Simulation summary

r²SCAN predicts that tetragonal Cd2OTe [I-42d] has an isochoric heat capacity (50 K) of 41.6 J/(mol K), an isochoric heat capacity (100 K) of 65.2 J/(mol K), an isochoric heat capacity (200 K) of 84.8 J/(mol K), an isochoric heat capacity (298 K) of 92.0 J/(mol K), an isochoric heat capacity (600 K) of 97.6 J/(mol K) and an isochoric heat capacity (1000 K) of 98.8 J/(mol K).